DFT-r2SCAN gives NbReCo (#74) a spin polarisation of a current along its best direction of 12 %, a largest altermagnetic splitting of 0.74 eV, a mean altermagnetic splitting of 0.172 eV and a lead of the best altermagnetic order over the best other of 51.9 meV per magnetic atom.
r²SCAN+U gives Na2CuSiO4 (#84) (remark: not an altermagnet) a spin polarisation of a current along its best direction of 0.00 %, a largest altermagnetic splitting of 0.00 eV and a mean altermagnetic splitting of 0.000 eV.
DFT-r2SCAN predicts that MnNi4Ga3 (P4/mmm) (remark: not an altermagnet) has a spin polarisation of a current along its best direction of 0.00 %, a largest altermagnetic splitting of 0.00 eV and a mean altermagnetic splitting of 0.000 eV.